With PBEsol, we obtain for tetragonal Ti5ZrC6 (P4/mmm) a cell volume (12 atoms) of 125.1 Å³ and a volume per atom of 10.43 Å³. Calculations on tetragonal GaAlSe5 (I-4) with HSE06 yield a conventional cell volume of 355.3 Å³ and a number of formula units Z of 2. With PBEsol, we obtain for monoclinic Gd2OS2 (P2_1/c) a conventional cell volume (20 atoms) of 385.8 Å³. Calculations on monoclinic LuFCl2 (C2/c) with PBEsol yield a unit cell volume (16 atoms) of 305.2 Å³. With PET-OMat-S (machine-learned potential), we obtain for orthorhombic PdPtTa2 (Cmmm) a unit cell volume (8 atoms) of 130.9 Å³ and a volume per atom of 16.37 Å³. With PBEsol, we obtain for orthorhombic BaSI (Immm) a unit-cell volume of 451.8 Å³ and a number of formula units Z of 4. With r2SCAN, we obtain for monoclinic NbMg2N3 (C2/m) a unit cell volume of 249.8 Å³, a number of formula units Z of 4 and a volume per atom of 10.41 Å³. With MACE-MPA-0 (machine-learned potential), we obtain for tetragonal TaGaBa2O6 (P4/mmm) a unit cell volume (10 atoms) of 138.3 Å³. Calculations on HfSiC2 (P-4m2) with HSE06 yield a unit-cell volume of 52.27 Å³ and a number of formula units Z of 1. With HSE06, we obtain for HgGa4Bi4Te (R3m) a volume of the unit cell (hexagonal axes, 30 atoms) of 981.6 Å³. With non-SCC DFTB (tight binding), we obtain for pyrite-type silica a unit cell volume (12 atoms) of 83.85 Å³. Calculations on orthorhombic YF3 (Pnma) with r2SCAN+D4 yield a unit cell volume (Z = 4) of 190.4 Å³. Calculations on triclinic As3P (P-1) with LDA yield a unit-cell volume (Z = 2) of 161.7 Å³. With PBEsol, we obtain for hexagonal AlZr5C2 (P-6m2) a volume of the conventional unit cell of 140.1 Å³, a number of formula units Z of 1 and a volume per atom of 17.51 Å³. With r2SCAN, we obtain for SrMoS4 (I41/a) a unit-cell volume (24 atoms) of 630.3 Å³. Calculations on Ti5Au7 (C2/m) with MACE-MPA-0 (machine-learned potential) yield a volume of the unit cell of 410.7 Å³ and a number of formula units Z of 2. Calculations on tetragonal SnHfGe2O8 (I-4m2) with MACE-MPA-0 (machine-learned potential) yield a cell volume V of 284.8 Å³ and a number of formula units Z of 2. Calculations on hexagonal Nb3Ti2Si3 (P6_3/mcm) with r2SCAN yield a unit-cell volume (16 atoms) of 249.8 Å³. Calculations on trigonal NiSe2 (nickel diselenide) (P-3m1) with r2SCAN+D3(BJ) yield a volume of the unit cell of 53.78 Å³ and a number of formula units Z of 1. With r2SCAN+U, we obtain for monoclinic MnGeF8 (C2/c) a unit cell volume (40 atoms) of 474.0 Å³. Calculations on hexagonal ReMoS4 (P-6m2) with rev-vdW-DF2 yield a conventional cell volume of 106.0 Å³ and a number of atoms in the cell of 6. With r2SCAN+rVV10, we obtain for tetragonal RbCsS4 (I-42d) a unit cell volume of 1597 Å³, a number of atoms in the cell of 48 and a volume per atom of 33.27 Å³. Calculations on hexagonal CsV3O12SeTe (P6_3) with PBEsol yield a cell volume V (Z = 2) of 510.8 Å³ and a volume per atom of 14.19 Å³. With r2SCAN+rVV10, we obtain for trigonal Zn3O2S (P3) a conventional cell volume (Z = 6) of 504.4 Å³.